First-principles data

CrFeIr2 (space group Pmmm), under biaxial strain of +2% in the (001) plane by GGA-PBEsol (remark: doubtful) → longest distance from Cr to its first shell of neighbours 2.703 Å, strain normal to the (001) plane -0.830 %